Computed values

## O₆Pt₂Rb₃ in R3̄
r²SCAN results
V/N: 18.2 Å³ per atom

## BrCeI₂ in P2₁/m
r2SCAN+U results
V/N: 37.1 Å³ per atom

## AlLaNpO₆ in P3̄1c
r²SCAN results
V/N: 13.9 Å³ per atom

## C14H20ClN in P21
r2SCAN+rVV10 results
V/N: 8.7 Å³ per atom